First-principles data

O$_3$TcV (R3c) was studied in r²SCAN, where its magnetic moment equals 0.00 Bohr magnetons per atom. Within MS2, a two-dimensional structure of HfTe$_2$ (R$\bar{3}$m) (3 layers) (remark: doubtful) is found to have a vacuum work function of 4.90 eV.